Calculations on CoInAs (Pmn21) with r2SCAN yield a shear elastic modulus of 33.1 GPa, a Young's modulus of elasticity of 89.2 GPa, a ν of 0.35, a density of 7.25 g/cm3, a bulk modulus (K) of 95.8 GPa and an elastic anisotropy index Aᵁ of 5.7.

Calculations on NiAgRh3 (Cm, No. 8) with MACE-MPA-0 (machine-learned potential) yield a volume per atom of 14.3 Å³ per atom.